[r2SCAN+U] CuFeO5As (C2/c): largest altermagnetic band splitting = 0.33 eV, mean altermagnetic spin-splitting energy ⟨ΔE⟩ = 0.065 eV, energy of the lowest non-altermagnetic order relative to the lowest altermagnetic order = 17.1 meV per magnetic atom
[r2SCAN+U] RbCrF4 (P4/mbm): largest altermagnetic band splitting = 0.01 eV, energy of the lowest non-altermagnetic order relative to the lowest altermagnetic order = -0.1 meV per magnetic atom